When BaAlSn3 in P-6m2 is calculated with r2SCAN meta-GGA, the total spin moment per formula unit is 0.00 μB.
We ran r2SCAN meta-GGA on lithium thioindate (LiInS₂) in #6 and found that its total spin moment per formula unit is 0.00 μB.
When the calcium yttrium silicide CaY₁₅Si₁₆ in #35 is calculated with r2SCAN meta-GGA, the total spin moment per formula unit is 0.00 μB.
When the V-Cr-Al compound V₃CrAl₅ in #44 is calculated with r2SCAN meta-GGA (remark: doubtful; another spin order may be lower), the total spin moment per formula unit is 1.18 μB.
We ran r2SCAN+rVV10 on the lithium uranium antimonide LiU₃Sb₅ in #193 and found that its total spin moment per formula unit is 2.30 μB.
When Li2Ag in P6/mmm is calculated with r2SCAN meta-GGA, the total spin moment per formula unit is 0.00 μB.
When B₃C₉Mg₂N₉O₁₅Sr₄ in #146 is calculated with HSE06 hybrid DFT, the total spin moment per formula unit is 0.00 μB.
When LaFeAl2O6 in P4/mmm is calculated with DFT (PBEsol) (remark: another spin order may be lower), the total spin moment per formula unit is 5.00 μB.
When the platinum zirconium iridium sulfide PtZrIrS₅ in #11 is calculated with r2SCAN+rVV10, the total spin moment per formula unit is 0.00 μB.
We ran r2SCAN+U on the nickel iron oxide Ni₅FeO₆ in #12 (remark: the magnetic order is undecided) and found that its total spin moment per formula unit is 0.00 μB.
We ran r2SCAN meta-GGA on cubic SRO and found that its total spin moment per formula unit is 2.11 μB.
When ZrTiV2O8 in P1 is calculated with HSE06 hybrid DFT (remark: another spin order may be lower), the total spin moment per formula unit is 2.00 μB.
We ran DFT (PBEsol) on the Zr-Ir-Co compound Zr₄Ir₂Co in #166 (remark: another spin order may be lower) and found that its total spin moment per formula unit is 0.91 μB.
When the yttrium niobium carbide Y₂Nb₂C₃ in #12 is calculated with r2SCAN meta-GGA, the total spin moment per formula unit is 0.00 μB.
We ran r2SCAN meta-GGA on the lithium copper indium oxide Li₃Cu₂In₅O₁₀ in #166 and found that its total spin moment per formula unit is 0.00 μB.
When the Fe-Co-In compound FeCoIn in #156 is calculated with DFT (PBEsol) (remark: another spin order may be lower), the total spin moment per formula unit is 3.22 μB.
We ran r2SCAN meta-GGA on the magnesium platinum oxide Mg₃PtO₅ in #12 and found that its total spin moment per formula unit is 0.00 μB.
When Pt4Se3S in P-42m is calculated with r2SCAN+rVV10, the total spin moment per formula unit is 0.00 μB.
We ran r2SCAN meta-GGA on MgO₁₃Te₆ in #148 and found that its total spin moment per formula unit is 0.00 μB.
When the barium zinc thorium nitride BaZnTh₂N₄ in #164 is calculated with r2SCAN+rVV10, the total spin moment per formula unit is 0.00 μB.
We ran r2SCAN+rVV10 on the lithium zinc oxide Li₄ZnO₃ in #119 and found that its total spin moment per formula unit is 0.00 μB.
We ran WC on the Mn-Ga-Al compound MnGaAl in #131 (remark: other calculations of this phase find no net moment) and found that its total spin moment per formula unit is 1.22 μB.
When the Pt-Ni-Cu compound PtNi₃Cu₂ in #164 is calculated with r2SCAN meta-GGA (remark: another spin order may be lower), the total spin moment per formula unit is 2.35 μB.
When the lutetium cobalt fluoride LuCoF₅ in #15 is calculated with GAM (remark: another spin order may be lower), the total spin moment per formula unit is 3.00 μB.
We ran r2SCAN meta-GGA on the Yb-Cu-Al compound YbCuAl₂ in #166 and found that its total spin moment per formula unit is 0.00 μB.
When Br₄C₂ILa₄ in #71 is calculated with r2SCAN+rVV10, the total spin moment per formula unit is 0.00 μB.
When perovskite O₃RbU is calculated with TM (remark: other calculations of this phase find no net moment), the total spin moment per formula unit is 1.0 μB.
When the Ni-Bi compound NiBi₂ in #51 is calculated with r2SCAN+rVV10, the total spin moment per formula unit is 0.00 μB.
When indium(III) selenide (In₂Se₃) in #70 is calculated with r2SCAN+rVV10, the total spin moment per formula unit is 0.00 μB.
When AsBiO₃ in #2 is calculated with r2SCAN+rVV10, the total spin moment per formula unit is 0.00 μB.
When IrCoGa2 in P4/mmm is calculated with r2SCAN meta-GGA (remark: other calculations of this phase find no net moment), the total spin moment per formula unit is 0.59 μB.
We ran WC on the Sc-Ir-Co-Sn compound ScIrCoSn in #216 (remark: other calculations of this phase find no net moment) and found that its total spin moment per formula unit is 1.03 μB.